Simulation summary

Task: estimate the HSE06 result for ScGa₃HO₅ [C2/m].
Answer: volume of the conventional unit cell (40 atoms) 548.0 Å³ and volume per atom 13.70 Å³

Task: estimate the PBE+D4 result for In₆PAs₅ [Pm].
Answer: volume of the conventional unit cell 339.8 Å³ and number of formula units Z 1

Q: What does TPSS give for GeSiO₄ [P4̄2₁m]?
A: The volume of the conventional unit cell is 105.6 Å³ and the number of formula units Z is 2.

Q: What does PBEsol give for Pb₂SnS₂Se [I4/mmm]?
A: The volume of the conventional unit cell (12 atoms) is 309.8 Å³.

Task: estimate the r2SCAN result for SrAu₂Ga₂ [Pmmn].
Answer: volume of the conventional unit cell 216.8 Å³, number of atoms in the cell 10 and volume per atom 21.68 Å³

Task: estimate the PET-OMAD-S (machine-learned potential) result for PbCd₂Se₃ [C2/c].
Answer: volume of the conventional unit cell (Z = 4) 581.9 Å³ and volume per atom 24.24 Å³

Q: What does HSE06 give for La₂₄MgTi₇O₄₈ [Cm]?
A: The volume of the conventional unit cell is 2566 Å³ and the number of atoms in the cell is 160.

Task: estimate the SevenNet-l3i5 (machine-learned potential) result for bcc metallic silver.
Answer: volume of the conventional unit cell (2 atoms) 36.33 Å³

Task: estimate the HSEsol+SOC result for Ca2PdAu3Cd2 [P3m1].
Answer: volume of the conventional unit cell (8 atoms) 168.2 Å³ and volume per atom 21.02 Å³

Task: estimate the r2SCAN result for Mn₂ZrO₆ [Pbcn].
Answer: volume of the conventional unit cell (Z = 4) 352.8 Å³

Task: estimate the r2SCAN result for La2ZnBi4 [P-4m2].
Answer: volume of the conventional unit cell (Z = 1) 216.9 Å³ and volume per atom 30.98 Å³

Task: estimate the r2SCAN result for TiRu₂Pt₂Al₃ [P4mm].
Answer: volume of the conventional unit cell (8 atoms) 112.8 Å³

Q: What does r2SCAN give for Cr₂Rh₃ [I4/mmm]?
A: The volume of the conventional unit cell is 135.4 Å³, the number of formula units Z is 2 and the volume per atom is 13.54 Å³.

Q: What does HSE06 give for KAuCl₂ [R3̄m]?
A: The volume of the conventional unit cell (hexagonal axes) is 471.7 Å³ and the number of formula units Z is 3.

Q: What does PBE+D3(BJ) give for Bi₂Sb₂S₃Te₂Se [Cm]?
A: The volume of the conventional unit cell (20 atoms) is 540.3 Å³.

Q: What does PET-OMat-S+D3(BJ) (machine-learned potential) give for Mg₂Cl₃Br [Pmm2]?
A: The volume of the conventional unit cell is 162.5 Å³ and the number of formula units Z is 1.